DFT results

At the DFT-r2SCAN level, Ba3O9Sb2Sc [P-3m1] shows a shortest Sb–O distance of 2.01 Å, a shortest Sc–O distance of 2.12 Å and a shortest Ba–O distance of 2.93 Å.

According to DFT-PBEsol, HfTi2C [Cmmm] has a wavenumber of the lowest-lying optical phonon at the Brillouin zone centre (negative if imaginary) of 145.5 cm-1, an electron-phonon coupling constant λ of 0.378 and a conduction-electron mean free path at 300 K of 4.369 nm.

At the DFT-r2SCAN level, the (11-20) surface of ScPd2Zn3 [P6/mmm] (ending in 2 Zn over ScPd2Zn) shows a WF of 4.24 eV.

At the r²SCAN + SOC level, AgCuF4 [I4/mcm] shows a valence-band spin splitting of 0.00 meV, a valence-band linear Rashba/Dresselhaus spin-splitting coefficient of 0.00 eV Å, a spin-splitting energy ΔE (CB) of 0.00 meV and a spin-splitting parameter α of the conduction band of 0.00 eV Å.